formula  space group  system  theory  remark  top zone-centre optical mode [cm⁻¹]
intermetallic Ta2NbRu  #123  -2.25% isotropic strain within the (100) plane  DFT-PBEsol  without LO-TO splitting  270